First-principles data

Hf2 Pt1 V3 (space group R-3m, no. 166) was studied in MS2, where its density of states within about 0.2 eV of the Fermi level equals 0.802 states/eV per atom.